We ran r2SCAN+SOC on KPbAcO3 in #11 and found that its r2SCAN gap with the coupling is 2.27 eV.
We ran DFT-r2SCAN on BaYNiO4 in #107 and found that its mean spins with what they induce (Ni) is 1 μB.
We ran PET-MAD-S 1.6 (machine-learned potential) on the (11-20) facet of Y3AsS2 in #164 (t_film = 5.9 Å) and found that its surface energy is 1.30 J/m2.
When SrMg2As2 in P-3m1 is calculated with the study of doping limits (r2SCAN, against HSE06's band edges), the n-type doping limit below the conduction-band bottom is -0.38 eV, the p-type doping limit above the valence-band top is -0.24 eV and the lower doping limit is -0.38 eV.
When Cs4Sn3PbSb4 in P3m1 is calculated with DFT-PBEsol, the elastic constant C33 is 28.75 GPa, the elastic constant C44 is 15.42 GPa, the highest zone-centre vibration of the computed cell is 157.9 cm⁻¹, the energy of mixing from CsSnSb and CsPbSb in the P3m1 structure is 0.550 meV/atom, the Poisson's ratio (Hill average) is 0.276 and the longitudinal speed of sound in a polycrystal is 2.639 km/s.
We ran r2SCAN+U on SrLaTaVO6 in #7 and found that its volume is 12.9 Å³/atom.
When B2TeS2 in #2 is calculated with r2SCAN+rVV10, the volume is 19.5 Å³/atom.
We ran DFT-PBEsol on BaNb2O6 in #12 (uniaxially strained by -2.4% along [001]) (remark: without LO-TO splitting) and found that its highest zone-center phonon is 840 cm-1.
When Pd4Pt4Te in I4/mmm is calculated with DFT-r2SCAN, the unscreened plasma energy of free electrons is 4.52 eV, the least unscreened plasma energy over polarisations is 4.20 eV, the lowest plasmon is 20.35 eV, the plasmonic quality −ε1/ε2 at 633 nm is 0.73, the sunlight absorbed by an opaque piece is 28 % and the daylight through a 10 nm film is 19 %.
We ran r2SCAN+D3(BJ)-ATM on Mg2Zn2STe3 in Cm and found that its computed smallest direct gap is 1.638 eV.
When V2MoCr in #225 (+1.5% strain along [110], no Poisson relaxation) is calculated with MACE-MPA-0 (machine-learned potential) (remark: without LO-TO splitting), the highest zone-center phonon is 257 cm-1.
We ran DFT-r2SCAN on Mg4PtBi in C2/c and found that its plasma frequency is 3.44 eV, its rms Fermi velocity is 5.59 ×10⁵ m/s, its resistivity times mean free path is 25.2 ×10⁻¹⁶ Ω m², its lowest plasma frequency is 2.97 eV, its highest plasma frequency is 4.12 eV and its resistivity times mean free path along best axis is 20.0 ×10⁻¹⁶ Ω m².
We ran DFT-r2SCAN on NaPd3H2 in #65 and found that its reflectance (450 nm) is 43 %, its reflectance (550 nm) is 50 %, its reflectance (633 nm) is 50 % and its reflectance (650 nm) is 49 %.
When YWAs3 in P21/m is calculated with DFT-r2SCAN, the lattice constant a is 7.365 Å, the lattice constant b is 4.277 Å, the lattice constant c is 10.06 Å, the density is 5.482 g/cm³, the mean distance to the nearest neighbour is 2.497 Å and the β of the conventional cell is 108.0 °.
When MnAu6Zn in #54 is calculated with DFT-r2SCAN, the formation energy is -0.18 eV/atom.
We ran DFT-r2SCAN on HgCd(SCN)4 in I-4 and found that its rms displacement at 298 K (N, c) is 0.272 Å, its rms displacement at 298 K (N, perpendicular to c) is 0.218 Å, its rms displacement at 298 K (S, c) is 0.216 Å and its rms displacement at 298 K (S, perpendicular to c) is 0.198 Å.
When a F interstitial defect in amorphous O0.6Sr0.2Ti0.2 is calculated with DFT-HSE06 (remark: this method failed its lab check; a learned potential made the glass), the standard deviation over sites of the transition level above valence band (0/-1) is 0.23 eV.
When NbRuCuSn in #216 is calculated with DFT-HSE06, the computed band gap is 0.61 eV.
We ran DFT-r2SCAN on NiRh4 in #87 and found that its site moments (Ni) is 0.88 μB and its site moments (Rh) is 0.24 μB.
When Rb2RuO2F4 in #12 is calculated with DFT-r2SCAN, the energy above hull is 0.0 meV/atom, the cohesive energy is 4.05 eV/atom and the density is 4.32 g/cm³.
When TlMnInBr6 in #163 is calculated with r2SCAN+U+rVV10, the field gradient Vzz (Tl) is -3.50 ×10²¹ V/m², the field gradient's asymmetry (Tl) is 0.00, the field gradient Vzz (Mn) is 0.059 ×10²¹ V/m², the field gradient's asymmetry (Mn) is 0.01, the quadrupole coupling size (Mn) is 0.474 MHz and the highest NQR line (Mn) is 0.142 MHz.
We ran r2SCAN+rVV10 on Hg2PaBr5 in #139 and found that its formation energy is -1.08 eV/atom.
When AgBi6O4(AsO4)4 in #2 is calculated with DFT-r2SCAN, the field gradient Vzz (Ag) is 4.90 ×10²¹ V/m² and the field gradient's asymmetry (Ag) is 0.65.
We ran DFT-HSE06 on substitutional Au on the Ga site in amorphous O0.6Ga0.4 (remark: this method missed its lab check; a learned potential made the glass) and found that its standard deviation over sites of the vertical level above valence band (charge +1 to 0) is 0.35 eV, its standard deviation over sites of the vertical level above valence band (charge -1 to 0) is 0.20 eV and its standard deviation over sites of the vertical level above valence band (charge -2 to -1) is 0.16 eV.
We ran r2SCAN+rVV10 on C2/m Al2O3(100) on F-43m BeTe(110) and found that its work of separation is 0.26 J/m², its shortest distance across is 1.62 Å and its interface dipole is -1.23 eV.
We ran DFT-r2SCAN on Sr5B4TeO14 in #128 and found that its computed band gap is 3.54 eV.
We ran DFT-r2SCAN on Zn2InTaN4 in #31 and found that its hole mass (along a) is 1.4 m_e, its hole mass (along b) is 1.5 m_e and its hole mass (along c) is 1.8 m_e.
We ran r2SCAN+rVV10 on ZnV2Te4 in I41/amd and found that its resistivity times mean free path along worst axis is 193 ×10⁻¹⁶ Ω m² and its spin polarisation of current is 23 %.
When Ni5Al3 in #65 is calculated with DFT-r2SCAN, the rms displacement along one axis at 0 K (Ni) is 0.040 Å and the rms displacement along one axis at 0 K (Al) is 0.047 Å.
When the rhombohedral PrAlO3(10-11)/rhombohedral Al2O3(01-12) heterojunction, lattice match 2 is calculated with r2SCAN+rVV10 with HSE06 band edges (remark: 4f levels left out), the valence offset (film less substrate) is -1.06 eV and the conduction offset (film less substrate) is -3.81 eV.
When a Se-on-Cd antisite in ordered CdTe0.5Se0.5 in #122 is calculated with DFT-HSE06 (remark: further charges may be stable), the transition level above valence band (+2/+1) is 0.08 eV, the transition level below conduction band (+2/+1) is 1.39 eV, the transition level above valence band (+1/0) is 0.24 eV, the transition level below conduction band (+1/0) is 1.22 eV, the transition level above valence band (0/-2) is 1.47 eV and the transition level below conduction band (0/-2) is 0.00 eV.
When Ca4InO5 in #87 is calculated with DFT-r2SCAN, the resistivity times mean free path along worst axis is 797 ×10⁻¹⁶ Ω m².